rhombohedral Ca4GeSi (No. 166), p-type carriers; r²SCAN with spin–orbit coupling (remark: The undoped crystal's own electrons and holes change the coefficient by 10 μV/K or more up to 10¹⁹ per cm³ at 600 K and up to 10²⁰ at 900 K, and the second set's often at heavier doping and lower temperature too. Those values, of which some even have their sign reversed, hang on the gap, and on giving electrons and holes the same relaxation time. r2SCAN usually makes a gap too narrow); peak relaxation-time-normalized power factor at 300 K 42 ×10¹⁰ W/(m K² s); peak relaxation-time-normalized power factor at 600 K 51 ×10¹⁰ W/(m K² s); peak relaxation-time-normalized power factor at 900 K 56 ×10¹⁰ W/(m K² s)
Hg3Se2S (Cc), electrons; r²SCAN with spin–orbit coupling (remark: The undoped crystal's own electrons and holes change the coefficient by 10 μV/K or more up to 10¹⁸ per cm³ at 300 K, up to 10¹⁹ at 600 K and up to 10¹⁹ at 900 K, and the second set's often at heavier doping and lower temperature too. Those values hang on the gap, and on giving electrons and holes the same relaxation time. r2SCAN can close a real gap. HSE06 gives these bands no gap); peak relaxation-time-normalized power factor at 300 K 0.92 ×10¹⁰ W/(m K² s); peak relaxation-time-normalized power factor at 600 K 2.6 ×10¹⁰ W/(m K² s); peak relaxation-time-normalized power factor at 900 K 5.2 ×10¹⁰ W/(m K² s)
cubic HgCd7Te8 (No. 216), p-type carriers; r²SCAN with spin–orbit coupling (remark: The undoped crystal's own electrons and holes change the coefficient by 10 μV/K or more up to 10¹⁸ per cm³ at 900 K, and the second set's often at heavier doping and lower temperature too. Those values hang on the gap, and on giving electrons and holes the same relaxation time. r2SCAN usually makes a gap too narrow. HSE06 gives these bands a gap of 1.00 eV); peak relaxation-time-normalized power factor at 300 K 5.5 ×10¹⁰ W/(m K² s); peak relaxation-time-normalized power factor at 600 K 16 ×10¹⁰ W/(m K² s); peak relaxation-time-normalized power factor at 900 K 28 ×10¹⁰ W/(m K² s)
rhombohedral RhF3 (No. 167), electrons as charge carriers; HSE06 with spin–orbit coupling; peak relaxation-time-normalized power factor at 300 K 33 ×10¹⁰ W/(m K² s); peak relaxation-time-normalized power factor at 600 K 62 ×10¹⁰ W/(m K² s); peak relaxation-time-normalized power factor at 900 K 76 ×10¹⁰ W/(m K² s)
monoclinic Nb12WO33, p-type carriers; r²SCAN with spin–orbit coupling (remark: The holes are so heavy that they may hop rather than move in bands, which the calculation assumes); peak relaxation-time-normalized power factor at 300 K 4.1 ×10¹⁰ W/(m K² s); peak relaxation-time-normalized power factor at 600 K 7.9 ×10¹⁰ W/(m K² s); peak relaxation-time-normalized power factor at 900 K 11 ×10¹⁰ W/(m K² s)
monoclinic Mg2TaN3 (No. 12), electrons as charge carriers; HSE06 with spin–orbit coupling; peak relaxation-time-normalized power factor at 300 K 9.3 ×10¹⁰ W/(m K² s); peak relaxation-time-normalized power factor at 600 K 28 ×10¹⁰ W/(m K² s); peak relaxation-time-normalized power factor at 900 K 48 ×10¹⁰ W/(m K² s)
tetragonal Ag2HgGeS4 (No. 121), p-type carriers; HSE06 with spin–orbit coupling; peak relaxation-time-normalized power factor at 300 K with S at least 100 μV K⁻¹ in absolute value 20 ×10¹⁰ W/(m K² s)
tetragonal Ag6GeO4(SO4) (No. 141), p-type carriers; HSE06 with spin–orbit coupling; peak relaxation-time-normalized power factor at 300 K 4.7 ×10¹⁰ W/(m K² s); peak relaxation-time-normalized power factor at 600 K 9.8 ×10¹⁰ W/(m K² s); peak relaxation-time-normalized power factor at 900 K 12 ×10¹⁰ W/(m K² s)
monoclinic Ca2V2O7 (No. 12), p-type carriers; HSE06 with spin–orbit coupling; peak relaxation-time-normalized power factor at 300 K 14 ×10¹⁰ W/(m K² s); peak relaxation-time-normalized power factor at 600 K 20 ×10¹⁰ W/(m K² s); peak relaxation-time-normalized power factor at 900 K 21 ×10¹⁰ W/(m K² s)
monoclinic InAlF4 (No. 15), electrons as charge carriers; HSE06 with spin–orbit coupling; peak relaxation-time-normalized power factor at 300 K 19 ×10¹⁰ W/(m K² s); peak relaxation-time-normalized power factor at 600 K 36 ×10¹⁰ W/(m K² s); peak relaxation-time-normalized power factor at 900 K 56 ×10¹⁰ W/(m K² s)
cubic Ca6Sn2NF (No. 225), p-type carriers; r²SCAN with spin–orbit coupling (remark: The undoped crystal's own electrons and holes change the coefficient by 10 μV/K or more up to 10¹⁸ per cm³ at 600 K and up to 10¹⁹ at 900 K, and the second set's often at heavier doping and lower temperature too. Those values hang on the gap, and on giving electrons and holes the same relaxation time. r2SCAN usually makes a gap too narrow. HSE06 gives these bands a gap of 0.51 eV); peak relaxation-time-normalized power factor at 300 K with S at least 100 μV K⁻¹ in absolute value 3.7 ×10¹⁰ W/(m K² s); peak relaxation-time-normalized power factor at 600 K with S at least 100 μV K⁻¹ in absolute value 14 ×10¹⁰ W/(m K² s); peak relaxation-time-normalized power factor at 900 K with S at least 100 μV K⁻¹ in absolute value 35 ×10¹⁰ W/(m K² s)
HfZrO4 (No. 115), p-type carriers; r²SCAN with spin–orbit coupling; peak relaxation-time-normalized power factor at 300 K 53 ×10¹⁰ W/(m K² s); peak relaxation-time-normalized power factor at 600 K 92 ×10¹⁰ W/(m K² s); peak relaxation-time-normalized power factor at 900 K 110 ×10¹⁰ W/(m K² s)